First-principles data

## MgCdS$_{2}$ [I$\bar{4}$2d, No. 122]
HSE06+D3 results
conventional cell volume: 369.3 Å³
number of formula units Z: 4

## CaAgSe$_{2}$ [P1, No. 1]
r2SCAN meta-GGA results
conventional cell volume: 1939 Å³
number of atoms in the cell: 80

## TaWMoAl [F$\bar{4}$3m, No. 216]
EAM (force field) results
conventional cell volume: 270.9 Å³
number of formula units Z: 4

## β-lithium orthotantalate [C2/c, No. 15]
MACE-MPA-0 (machine-learned potential) results
conventional cell volume (Z = 8): 620.3 Å³

## PbMgS$_{2}$ [R3m, No. 160]
rev-vdW-DF2 results
conventional cell volume (hexagonal axes, 12 atoms): 337.8 Å³

## LaNb$_{3}$Pb [P4/nmm, No. 129]
r2SCAN meta-GGA results
conventional cell volume: 244.3 Å³
number of atoms in the cell: 10

## cesium silver iridium chloride Cs₂AgIrCl₆ [Fm3̄m, #225]
SevenNet-l3i5 (machine-learned potential) results
conventional cell volume (Z = 4): 1113 Å³

## Y4NbN5 [I4]
GGA-PBEsol results
conventional cell volume (20 atoms): 266.2 Å³

## SrFeHgGa2 [P4/mmm]
r2SCAN meta-GGA results
remark: not the ground state; doubtful
conventional cell volume (5 atoms): 108.0 Å³

## TaCoNi [Cmcm, No. 63]
MACE-MPA-0 (machine-learned potential) results
conventional cell volume (12 atoms): 157.4 Å³

## AuGaSe$_{2}$O$_{8}$ [C2/m, No. 12]
r2SCAN+D4 results
conventional cell volume: 354.8 Å³
number of atoms in the cell: 24
volume per atom: 14.78 Å³

## AlSiCN [P3m1, No. 156]
HSE06 hybrid DFT results
conventional cell volume (Z = 1): 41.32 Å³
volume per atom: 10.33 Å³

## ordered In$_{0.5}$Ga$_{0.5}$N [P3m1, No. 156]
GGA-PBE results
conventional cell volume (4 atoms): 56.35 Å³

## ZrPtAl [P$\bar{6}$2m, No. 189]
PET-OMAD-S (machine-learned potential) results
conventional cell volume: 157.0 Å³
number of atoms in the cell: 9

## RhAu2Zn2 [I4/mmm]
r2SCAN meta-GGA results
conventional cell volume (10 atoms): 150.2 Å³
volume per atom: 15.02 Å³

## Zr$_{3}$Ir [I$\bar{4}$2m, No. 121]
r2SCAN meta-GGA results
conventional cell volume: 665.3 Å³
number of atoms in the cell: 32

## Rh$_{4}$Ni [Immm, No. 71]
MACE-MPA-0 (machine-learned potential) results
conventional cell volume: 136.5 Å³
number of atoms in the cell: 10
volume per atom: 13.65 Å³

## HfMn$_{4}$B$_{2}$ [Cmmm, No. 65]
r2SCAN meta-GGA results
conventional cell volume: 159.9 Å³
number of atoms in the cell: 14

## AgAuGa$_{2}$Se$_{4}$ [I$\bar{4}$, No. 82]
optB88-vdW results
conventional cell volume: 419.2 Å³
number of atoms in the cell: 16

## KAuZrS$_{3}$ [P2$_{1}$/m, No. 11]
r2SCAN meta-GGA results
conventional cell volume (Z = 2): 286.3 Å³

## Ag$_{2}$CdSiS$_{4}$ [I$\bar{4}$2m, No. 121]
HSEsol results
conventional cell volume (Z = 2): 346.1 Å³

## RuNi2Ge [Fm-3m]
MACE-MPA-0 (machine-learned potential) results
conventional cell volume (16 atoms): 201.3 Å³

## Ta$_{2}$W$_{4}$C$_{3}$N$_{3}$ [P3m1, No. 156]
PET-OMat-S (machine-learned potential) results
conventional cell volume: 128.9 Å³
number of atoms in the cell: 12

## LaY$_{5}$Mo$_{2}$O$_{12}$ [P1, No. 1]
GGA-PBEsol results
conventional cell volume: 282.9 Å³
number of atoms in the cell: 20
volume per atom: 14.15 Å³

## zinc-blende GaN [F-43m]
DFT-LDA results
conventional cell volume (Z = 4): 89.79 Å³

## In$_{4}$PSb$_{3}$ [Cm, No. 8]
PET-MAD-S 1.6 (machine-learned potential) results
conventional cell volume: 518.5 Å³
number of formula units Z: 2

## HfSnPtSe6 [R3]
r2SCAN+D3(BJ) results
conventional cell volume (hexagonal axes): 670.7 Å³
number of atoms in the cell: 27
volume per atom: 24.84 Å³

## YRu2P2 [Fmmm]
r2SCAN+rVV10 results
conventional cell volume: 308.5 Å³
number of formula units Z: 4

## K$_{3}$At$_{2}$Cl [P$\bar{3}$m1, No. 164]
r2SCAN+rVV10 results
conventional cell volume (Z = 1): 242.0 Å³
volume per atom: 40.34 Å³

## B2 PdCu
MACE-MPA-0 (machine-learned potential) results
conventional cell volume (2 atoms): 27.63 Å³
volume per atom: 13.81 Å³

## Ag$_{3}$NbTeS$_{3}$ [R3m, No. 160]
GGA-PBE results
conventional cell volume (hexagonal axes): 698.6 Å³
number of formula units Z: 3

## Ba$_{2}$SnMo$_{2}$N$_{4}$ [P2$_{1}$, No. 4]
r2SCAN meta-GGA results
conventional cell volume (Z = 8): 1506 Å³
volume per atom: 20.91 Å³